Computed values

monoclinic ZrTeS [C2/m]; r2SCAN+rVV10; distance between the nearest zirconium and sulfur atoms: 2.55 angstrom; distance between the nearest zirconium and tellurium atoms: 2.92 angstrom